La₂NbO₅ (No. 84); r2SCAN meta-GGA; magnetic moment 0.00 μB per formula unit
Ba₂Pt₂I (No. 194); r2SCAN+rVV10 (remark: the magnetic order is undecided); magnetic moment 0.21 μB per formula unit
FePtNi6 (P4/mmm); revPBE; magnetic moment 7.04 μB per formula unit
Pt₂GaCrO₈ (No. 65); r2SCAN meta-GGA; magnetic moment 1.14 μB per formula unit